Calculated properties

cubic Fe4GdP12 [Im-3] by r2SCAN meta-GGA => shear modulus 131 GPa, Young modulus 311 GPa, Poisson coefficient 0.18, theoretical density 5.34 g/cm³, bulk modulus (K) 164 GPa, universal elastic anisotropy (A_U) 0.01
B1 MgO(100)/tetragonal AgLaOS(001), fit 2 by r2SCAN+rVV10 with HSE06 band edges => valence-band offset (MgO minus AgLaOS) -2.46 eV, conduction-band offset (MgO minus AgLaOS) 1.84 eV
monoclinic Al3Ti6C2N [Cm], +2.4% biaxial strain in the (010) plane by MACE-MPA-0 (machine-learned potential) => lowest optical phonon frequency at Γ (imaginary shown as negative) 143.2 cm-1
Co2HfGa [P4/mmm], +3% biaxial strain in the (001) plane by MACE-MPA-0 (machine-learned potential) (remark: without LO-TO splitting) => top zone-centre optical mode 182 cm-1
orthorhombic NpK2RbO5 [Immm] by r2SCAN meta-GGA => electron DOS effective mass 37 mₑ, effective conduction band density of states (300 K) 5.7e+21 cm⁻³, energy distance from the lowest conduction band to the next 0.64 eV, hole mass 4.7 mₑ, DOS effective mass m*_DOS (holes) 7.0 mₑ, valence-band effective DOS at room temperature 4.6e+20 cm⁻³
Na6CdO4 [P42/nmc] by r2SCAN + spin-orbit coupling => magnitude of the valence-band spin splitting 0.00 meV, spin-splitting coefficient α_VB 0.00 eV Å, conduction-band spin splitting 0.00 meV, conduction-band spin-splitting coefficient α 0.00 eV Å
monoclinic Zn3Pd8La3 [C2/m] by r2SCAN meta-GGA => small-sphere absorption in water over the 400–700 nm range 16 μm²/μm³, small-sphere absorption in water over the 700–1350 nm range 6.4 μm²/μm³
orthorhombic PtScP [Pnma], p-type conduction by HSE06 + spin-orbit coupling => Seebeck coefficient (1e+18 cm⁻³ doping, 300 K) -7 uV/K, Seebeck coefficient (1e+19 cm⁻³ doping, 300 K) -7 uV/K, Seebeck coefficient (1e+20 cm⁻³ doping, 300 K) -1 uV/K, Seebeck coefficient (1e+21 cm⁻³ doping, 300 K) 16 uV/K
tetragonal Ag2NaF4 [I41/amd] by HSE06 hybrid DFT => maximum magnitude of the atomic-sphere moment μ(Ag) 0.32 μB
monoclinic ThBaI6 [Cc] by r2SCAN+rVV10 => calculated bandgap 3.26 eV
cubic AlIrMnTa [F-43m], +1.5% uniaxial strain along [111] by r2SCAN50 => calculated bandgap 3.48 eV
orthorhombic SnEu [Cmcm] by r2SCAN meta-GGA => Δa/a_0 in percent at a ΔV/V_0 of 1% 0.37, percent change in lattice parameter b per 1% change in volume 0.31, percent change in lattice parameter c per 1% change in volume 0.31